Calculated properties

* CsRb₂BiF₆ (space group R3): HSE06 theoretical largest gap near EF 6.257 eV, theoretical highest occupied to lowest unoccupied eigenvalue gap 6.257 eV
* AgCd2GaSe4 (space group I-42m), Se vacancy: HSE06 charge-state transition level (0/2+) referenced to the VBM 0.85 eV, charge-state transition level (0/2+) under the CBM 0.59 eV